First-principles data

Crystal, Space group, Case, measured, Theory, Result
orthorhombic Pd3Ag5, Cmmm, -, -, r²SCAN, interband ε2 (3 eV) 10; interband ε2 (5 eV) 4.1
Mn3Si, Fm-3m, -3.6% uniaxial strain along [001], "unstrained Mn3Si (DO3, Fm-3m): ordered moment = 1.72 μB (for Mn, B site)", WC, density of states within about 0.2 eV of the Fermi level 1.082 states/eV per atom; mean Fermi velocity 1.740 10⁵ m/s; spin polarisation near the Fermi level 62.21 %; largest spin moment on one atom 2.039 μB
Sc(SeH)Se, Pmn21, -, -, r2SCAN+rVV10, energy above hull 17 meV/atom; cohesive energy 4.21 eV/atom; density 4.02 g/cm³
triclinic C22H22N4NiO4, P-1, -, -, r2SCAN+rVV10, electron mass (at 14° from [1−11]) 3.9 m_e; electron mass (at 17° from [11−1]) 12 m_e
titanite-type CaGe2O5, C2/c, "(10-1) surface, ending in half a plane of GeO2 over O, from the bulk band edges", -, HSE06, surface ionization energy 7.98 eV
tetragonal Ca2Zn3AlGe4, P-4m2, -, -, r²SCAN, unscreened plasma energy of free electrons 5.10 eV; least unscreened plasma energy over polarisations 0.96 eV; lowest plasmon 14.12 eV; sunlight absorbed by an opaque piece 42 %; daylight through a 10 nm film 19 %; width of hyperbolic range 0.96 eV
CsKLiInCl6, P3m1, -, -, PBEsol, hole mass (harmonic mean over directions) 1.711 m_e
rhombohedral Rb6HgF12, R-3, -, -, r²SCAN, "sizes of spin moments (with spin-orbit coupling, Hg) 0.30 μB; net spin moment (with spin-orbit coupling) 2.03 μB per formula unit"
CuPdP2O7, C2/c, -, -, r²SCAN, net magnetic moment 0.09 μB/atom
orthorhombic YHfPt6, Cmmm, Cmmm ordered phase, -, MACE-MPA-0 (machine-learned potential), transverse speed of sound in a polycrystal 2.280 km/s; elastic Debye temperature 295.3 K
tetragonal NaBa2Ag2, P4/mbm, -, -, r²SCAN, reflectance (450 nm) 48 %; reflectance (550 nm) 47 %; reflectance (633 nm) 58 %; reflectance (650 nm) 59 %
tetragonal Ca5CuZn4, P4/mmm, -, -, r²SCAN, resistivity times mean free path along worst axis 13.2 ×10⁻¹⁶ Ω m²
double perovskite Sr2AlTaO6, Fm-3m, at 2.5 GPa, -, HSE06+BSE, binding energy of the lowest direct exciton 0.720 eV; refractive index at 589 nm with excitons 2.121
ScAu2Cd, Fm-3m, on the lattice of CeAu2Cd, -, r2SCAN+SOC, density of states within about 0.2 eV of the Fermi level 0.553 states/eV per atom
L12 TiPd3, Pm-3m, (001)-plane biaxial strain: +2%, -, r²SCAN, lowest optical phonon at the zone centre (negative if imaginary) 116.6 cm⁻¹
InAlS2, C2/c, holes, -, HSE06 + spin-orbit coupling, highest power factor over relaxation time (300 K) 28 ×10¹⁰ W/(m K² s); highest power factor over relaxation time (600 K) 58 ×10¹⁰ W/(m K² s); highest power factor over relaxation time (900 K) 79 ×10¹⁰ W/(m K² s)
cubic FeNbF6, Fm-3m, -, -, WC, density of states within about 0.2 eV of the Fermi level 0.603 states/eV per atom; spin polarisation near the Fermi level -100 %; largest spin moment on one atom 3.527 μB
orthorhombic SrLa3Te4, Cmmm, "(201) face, top layer SrLa3Te4, then SrLa3Te4", -, r2SCAN+rVV10, tensile surface stress averaged over directions 1.1 N/m
tetragonal WPdNi2, I-4m2, -, -, PBEsol, bulk modulus 270 GPa
rhombohedral MgHgSeS, R3m, H_i, -, "r2SCAN+rVV10, against HSE06's band edges", "defect's deepest level, from the nearer band edge 0.03 eV; defect's donor level, below the conduction-band bottom 0.03 eV; defect's acceptor level, above the valence-band top 1.21 eV; formation energy of interstitial H⁺ at the valence-band top 0.57 eV"
La3As2Te, P-3m1, -, -, r²SCAN, resistivity rise at 300 K 0.35 % per K; resistivity at 77 K 4.4 μΩ cm; resistivity of 8nm wire along best of three axes at 300 K 51 μΩ cm; current weighted mean free path at 300 K 13 nm; Drude lifetime at 300 K 21 fs; electronic thermal conductivity by Wiedemann Franz at 300 K 29 W/(m K)
scheelite-type NH4ReO4, -, -, -, r2SCAN+rVV10, electron density of states mass 3.7 m_e; effective density of conduction states at 300 K 1.8e+20 per cm³; distance to the next conduction band 0.07 eV; hole mass 11 m_e; hole density of states mass 20 m_e; effective density of valence states at 300 K 2.2e+21 per cm³
monoclinic Y2Zr2O2N2I3F, P21/m, -, -, r2SCAN+rVV10, volume 21.0 Å³/atom
InP(100) [F-43m] on a Sb2S3(100) [Pnma] substrate, -, -, -, r2SCAN+rVV10, shortest distance across 2.10 Å